crystal & space group & system & method & remark & proportion of states on the magnetic ions at that gap's poorer edge [%] \\
\hline
Ba$_{2}$CrS$_{4}$ & Pnma, orthorhombic & double counting: following, bands: pbesol, kelvin: 600 & PBEsol+DMFT at 600 K & - & 49 \\
Ca$_{2}$O$_{7}$Ru$_{2}$ & Fd-3m, cubic & - & PBEsol+DMFT at 600 K & - & 0.00 \\
holmium chromate & I4$_{1}$/amd, tetragonal & double counting: following, kelvin: 600 & PBEsol+DMFT at 600 K & 4f levels left out & 0.00 \\
CrNbO$_{6}$V & P4$_{2}$nm, tetragonal & double counting: following, kelvin: 600 & PBEsol+DMFT at 600 K & - & 80 \\